Computed values

r2SCAN predicts that ordered MgS0.25Se0.75 in Pm-3m (under uniaxial strain of +0.8% in the [110] direction) (remark: doubtful: the k-mesh, or the interpolation on it, may be too coarse) has a κl,avg (300 K) of 7.541 W/m-K and a mean κ_lat of the monoisotopic crystal at room temperature of 7.627 W/m-K. PBEsol predicts that GaAlBAs3 in P3m1 (at 10 GPa) (remark: doubtful: two programs disagree under PBEsol) has a κl,avg (300 K) of 23.34 W/m-K, a κ_lat ⊥ c at room temperature of 27.45 W/m-K, a c-axis component of the lattice thermal conductivity tensor at room temperature of 15.13 W/m-K and a mean κ_lat of the monoisotopic crystal at room temperature of 23.65 W/m-K.